Calculations on Dy3NpRb4S8 [R-3m] with r2SCAN+rVV10 yield an effective density of states in the valence band at room temperature of 1e+20 cm⁻³, a valence-band separation Ev1 − Ev2 within the VBM spin channel of 0.00 eV and a depth of the opposite-spin valence-band top below the VBM of 1.75 eV. Calculations on Ag3As2O8 [P2_1/c] with DFT-r2SCAN yield an effective density of states in the valence band at room temperature of 1.7e+20 cm⁻³, a valence-band separation Ev1 − Ev2 within the VBM spin channel of 0.00 eV and a depth of the opposite-spin valence-band top below the VBM of 0.06 eV. Calculations on Br6Cs2Os [Fm-3m] with r2SCAN+rVV10 yield an effective density of states in the valence band at room temperature of 6.3e+20 cm⁻³, a valence-band separation Ev1 − Ev2 within the VBM spin channel of 1.03 eV and a depth of the opposite-spin valence-band top below the VBM of 0.43 eV. Calculations on As2KO8Pu [C2/m] with DFT-r2SCAN yield an effective density of states in the valence band at room temperature of 9.6e+19 cm⁻³, a valence-band separation Ev1 − Ev2 within the VBM spin channel of 0.22 eV and a depth of the opposite-spin valence-band top below the VBM of 0.39 eV. Calculations on Cl8K3Na3V [R-3m] with r2SCAN+U+rVV10 yield an effective density of states in the valence band at room temperature of 1.9e+21 cm⁻³, a valence-band separation Ev1 − Ev2 within the VBM spin channel of 0.00 eV and a depth of the opposite-spin valence-band top below the VBM of 2.42 eV. Calculations on Ca2NpO6Rb3 [C2/m] with DFT-r2SCAN yield an effective density of states in the valence band at room temperature of 9.1e+20 cm⁻³, a valence-band separation Ev1 − Ev2 within the VBM spin channel of 0.50 eV and a depth of the opposite-spin valence-band top below the VBM of 2.06 eV. With r2SCAN+U, we obtain for F6IrNi [R-3] an effective density of states in the valence band at room temperature of 1.3e+21 cm⁻³, a valence-band separation Ev1 − Ev2 within the VBM spin channel of 0.00 eV and a depth of the opposite-spin valence-band top below the VBM of 0.17 eV. Calculations on EuK2O15Ta5 [Pbam] with DFT-r2SCAN yield an effective density of states in the valence band at room temperature of 2.5e+20 cm⁻³, a valence-band separation Ev1 − Ev2 within the VBM spin channel of 0.00 eV and a depth of the opposite-spin valence-band top below the VBM of 0.10 eV. With DFT-r2SCAN, we obtain for NiC2N4H2 [Pnnm] an effective density of states in the valence band at room temperature of 7.3e+19 cm⁻³, a valence-band separation Ev1 − Ev2 within the VBM spin channel of 0.00 eV and a depth of the opposite-spin valence-band top below the VBM of 0.47 eV. With DFT-r2SCAN, we obtain for N6NpU2 [C2/m] an effective density of states in the valence band at room temperature of 7e+19 cm⁻³, a valence-band separation Ev1 − Ev2 within the VBM spin channel of 0.72 eV and a depth of the opposite-spin valence-band top below the VBM of 0.57 eV. With DFT-r2SCAN, we obtain for F6GdNaRb2 [Fm-3m] an effective density of states in the valence band at room temperature of 2.6e+21 cm⁻³, a valence-band separation Ev1 − Ev2 within the VBM spin channel of 0.00 eV and a depth of the opposite-spin valence-band top below the VBM of 0.89 eV. Calculations on F11Fe6O [Amm2] with r2SCAN+U yield an effective density of states in the valence band at room temperature of 7.8e+20 cm⁻³, a valence-band separation Ev1 − Ev2 within the VBM spin channel of 0.24 eV and a depth of the opposite-spin valence-band top below the VBM of 0.17 eV. With r2SCAN+U+rVV10, we obtain for Cl7PoTi3 [P3m1] an effective density of states in the valence band at room temperature of 1.1e+20 cm⁻³, a valence-band separation Ev1 − Ev2 within the VBM spin channel of 0.04 eV and a depth of the opposite-spin valence-band top below the VBM of 0.60 eV. Calculations on GdI6K3 [C2] with r2SCAN+rVV10 yield an effective density of states in the valence band at room temperature of 7.8e+19 cm⁻³, a valence-band separation Ev1 − Ev2 within the VBM spin channel of 0.02 eV and a depth of the opposite-spin valence-band top below the VBM of 0.07 eV. Calculations on CsCeSeS [P-6m2] with r2SCAN+rVV10 yield an effective density of states in the valence band at room temperature of 2.5e+21 cm⁻³, a valence-band separation Ev1 − Ev2 within the VBM spin channel of 0.00 eV and a depth of the opposite-spin valence-band top below the VBM of 1.77 eV. Calculations on NpGe2F8 [C2/m] with r2SCAN+rVV10 yield an effective density of states in the valence band at room temperature of 1.2e+21 cm⁻³, a valence-band separation Ev1 − Ev2 within the VBM spin channel of 0.05 eV and a depth of the opposite-spin valence-band top below the VBM of 0.18 eV. Calculations on Yb5Ru2O12 [C2/m] with DFT-r2SCAN yield an effective density of states in the valence band at room temperature of 4.5e+20 cm⁻³, a valence-band separation Ev1 − Ev2 within the VBM spin channel of 0.00 eV and a depth of the opposite-spin valence-band top below the VBM of 0.02 eV. With r2SCAN+U, we obtain for spinel CrFeO4Zn [Imma] an effective density of states in the valence band at room temperature of 3.7e+19 cm⁻³, a valence-band separation Ev1 − Ev2 within the VBM spin channel of 0.12 eV and a depth of the opposite-spin valence-band top below the VBM of 0.51 eV. With r2SCAN+U+rVV10, we obtain for Br8CrK3Tl3 [C2/m] an effective density of states in the valence band at room temperature of 2.4e+20 cm⁻³, a valence-band separation Ev1 − Ev2 within the VBM spin channel of 0.72 eV and a depth of the opposite-spin valence-band top below the VBM of 0.96 eV. Calculations on manganese dioxide [R-3m] with r2SCAN+U+rVV10 yield an effective density of states in the valence band at room temperature of 1.2e+21 cm⁻³, a valence-band separation Ev1 − Ev2 within the VBM spin channel of 0.48 eV and a depth of the opposite-spin valence-band top below the VBM of 0.17 eV. Calculations on LaN2NpTe [Cmcm] with DFT-r2SCAN yield an effective density of states in the valence band at room temperature of 1.3e+20 cm⁻³, a valence-band separation Ev1 − Ev2 within the VBM spin channel of 0.02 eV and a depth of the opposite-spin valence-band top below the VBM of 0.19 eV. With DFT-r2SCAN, we obtain for CrS3Y [Pnma] an effective density of states in the valence band at room temperature of 1.7e+20 cm⁻³, a valence-band separation Ev1 − Ev2 within the VBM spin channel of 0.00 eV and a depth of the opposite-spin valence-band top below the VBM of 0.02 eV. Calculations on tetratitanium heptoxide [P1] with r2SCAN+U yield an effective density of states in the valence band at room temperature of 1.1e+21 cm⁻³, a valence-band separation Ev1 − Ev2 within the VBM spin channel of 0.01 eV and a depth of the opposite-spin valence-band top below the VBM of 0.02 eV. Calculations on NbO7Si2Sr [C2] with DFT-r2SCAN yield an effective density of states in the valence band at room temperature of 1.3e+21 cm⁻³.